Calculated properties

crystal & symmetry & case & method & median free path (heat carriers) [nm] & median speed (heat carriers) [km/s] & median lifetime (heat carriers) [ps] \\
\hline
GaGeS & #166 & for T = 600 K & r2SCAN+rVV10 & 29 & 2.3 & 13 \\